Computed values

Compound & Space group & Case & Method & Result \\
\hline
ordered Zr$_{0.5}$Ti$_{0.5}$N & Pmma & - & r2SCAN & lattice constant a 5.333 Å; lattice constant b 3.072 Å; lattice constant c 5.318 Å; density 6.371 g/cm³; mean distance to the nearest neighbour 2.213 Å \\
NaErO$_{2}$ & R$\bar{3}$m & calculated at 600 K & r2SCAN & median speed (heat carriers along the best direction) 2.6 km/s; median lifetime (heat carriers along the best direction) 3.5 ps \\
α-Ce(SO$_{4}$)$_{2}$·4H$_{2}$O & - & - & r²SCAN+rVV10 & formation energy -1.58 eV per atom \\
Mo$_{2}$GaC & R3m & - & PBEsol & density of states within about 0.2 eV of the Fermi level 0.523 states/eV per atom; mean Fermi velocity 4.555 10⁵ m/s; shear modulus (Hill average) 121.2 GPa; Young's modulus (Hill average) 305.9 GPa; elastic constant C11 351.9 GPa; elastic constant C12 107.5 GPa \\
C12H8Cu2N4S3 & P2/c & - & r²SCAN+rVV10 shifted to the HSE06 gap & calculated onset above band gap 0.32 eV; onset of direct absorption at 10 per μm 3.80 eV; direct absorption at 589 nm 0.00 per μm; efficiency of an ideal solar cell 0.5 μm thick by direct absorption 9.3 % \\
NaLi3Nb4O12 & Im-3 & - & r2SCAN & calculated band gap 2.87 eV \\
CoTiO$_{3}$F & Cc & - & r²SCAN+U & largest altermagnetic splitting 0.43 eV; mean altermagnetic splitting 0.071 eV; lead of the best altermagnetic order over the best other 8.7 meV per magnetic atom \\
TiNiIrZn & I-4m2 & - & r2SCAN & reflectance (450 nm) 54 %; reflectance (550 nm) 55 %; reflectance (633 nm) 55 %; reflectance (650 nm) 55 % \\